{"formula": "In2Se3 (indium selenide)", "sg": "Imm2", "case": "self-trapped electron", "xc": "r²SCAN+rVV10", "remark": "no self-trapped carrier was found", "self-trapping energy EST [eV]": 0.00}
{"formula": "LaPdSi", "sg": "P63/mmc", "xc": "LAK", "average DOS within approximately ±0.2 eV of the Fermi level [states/eV per atom]": 0.784}
{"formula": "MgCr2O6", "sg": "Amm2", "xc": "r²SCAN+U and HSE06", "ε_inf": 3.28, "ε_ion": 2.60, "refr. index": 1.81, "optical anisotropy Δn": 0.463, "below-gap reflectance": 0.083, "electronic polarizability [Å³ per formula unit]": 13.5}
{"formula": "BaTcF6 (barium technetium fluoride)", "sg": "R-3", "xc": "DFT-HSE06", "computed minimum direct energy gap [eV]": 5.80}